Formula; Symmetry; System; Theory; Remark; Theoretical band gap [eV]
ZnInAsSe; R3m; -; QSGW; -; 1.5
Y2SeS2; C2/c; -; PBEsol; -; 1.3
W2NaRb3O8; P-3m1, trigonal; -; HSE06; -; 6.5
GaDy3O6; Cmc2_1, orthorhombic; -; HSE06; 4f levels left out; 5.3
Bi2ThCa; P4/mmm, tetragonal; -; r2SCAN; -; 0.0
PtSr2O3; Immm, orthorhombic; -; r2SCAN; -; 0.7
Rb5CsCl6; C2/m, monoclinic; -; HSE06; -; 6.3
V4Mn3CaO12; C2/m, monoclinic; -; HSE06; -; 0.0
AuMnCs2Cl6; I4/mmm, tetragonal; -; HSE06; -; 1.1
MgHgZnCdTe4; Cm; -; HSEsol; -; 1.3
TbSnTe; P4/nmm; -; HSE06; 4f levels left out; 0.0
Ca6Bi2P; P21/c; -; r2SCAN+rVV10; -; 0.0
SnGeTe2; Pmn2_1, orthorhombic; -; HSE06; -; 0.2
MgTe0.375Se0.625; P63mc; random alloy; HSE06; -; 3.1
Al2FeMnYC; Pmmm, orthorhombic; -; HSE06; -; 0.0
SnPd9Mg2; I4mm, tetragonal; -; HSE06; -; 0.0